Simulation summary

Li3Al2 (R-3m) by PET-OMAD-S (machine-learned potential) => shear modulus (VRH average) 31.79 GPa, Young's modulus E in the Hill approximation 74.41 GPa, C11 103.6 GPa, C12 17.60 GPa, C13 4.19 GPa, C33 83.57 GPa
monoclinic Fe$_{3}$GeO$_{6}$ (Cc) by r2SCAN+U => magnetic moment 0.90 μB/atom
B2 IrAl (Pm-3m), at 2.5 GPa by PBE (remark: doubtful) => density of states N(E) averaged over approximately E$_{F}$ ± 0.2 eV 0.280 states/eV per atom
CoNi2B3 (Cmcm) by r2SCAN => site magnetic moment (max.) 0.37 μ_B, magnetization 0.00 T, spin polarization ratio at the Fermi energy (absolute value) 0.0 %, magnetic energy difference ΔE = E$_{other}$ − E$_{FM}$ (lowest-energy other order) -4 meV per magnetic atom
orthorhombic SrSn$_{2}$ICl$_{5}$ (Ama2) by r2SCAN+rVV10 => ΔH$_{f}$ -1.67 eV atom⁻¹
orthorhombic BeV$_{2}$O$_{6}$ (C222) by PBE => cell volume per atom 12.4 Å^3/atom
rhombohedral Ti$_{5}$Al$_{2}$C$_{3}$ (R-3m) by r2SCAN, for the best-conducting or the mean polarisation => E$_{pl}$ of the lowest plasmon mode (best-conducting or average polarization) 16.71 eV
tetragonal KRuAs (P4/nmm) by r2SCAN+rVV10 => ΔH$_{f}$ -0.45 eV atom⁻¹